Simulation summary

Zr0.1Hf0.9O2 (space group P21/c, no. 14), statistically disordered mixed crystal by HSE => calculated bandgap energy 5.58 eV
Ba2OSe (space group I-42d, no. 122) by r²SCAN+rVV10 => calculated bandgap energy 2.90 eV
SnB2O3Br2 (space group P31m, no. 157) by vdW-DF2 (remark: doubtful: the gap is so narrow that the bands may be crossed or inverted) => calculated bandgap energy 0.09 eV
wurtz-kesterite Ag2FeSiS4 by HSE => calculated bandgap energy 2.81 eV